Computed values

We ran r²SCAN+rVV10 shifted to the HSE06 gap on Cs2Gd2Se3S (space group No. 156) and found that its static refractive index n(0) is 2.28, its electronic contribution to the dielectric constant is 5.21, its refractive index at a wavelength of 589 nm is 2.43, its zero-frequency electronic birefringence Δn(0) is 0.074, its birefringence Δn at 589 nm is 0.110 and its direct absorption onset at α = 1 μm⁻¹ is 3.17 eV. When Li2PbBeO4 (space group No. 82) is calculated with r²SCAN shifted to the HSE06 gap, the static refractive index n(0) is 2.00, the electronic contribution to the dielectric constant is 4.02, the refractive index at a wavelength of 589 nm is 2.10, the zero-frequency electronic birefringence Δn(0) is 0.033, the birefringence Δn at 589 nm is 0.038 and the Abbe number is 12.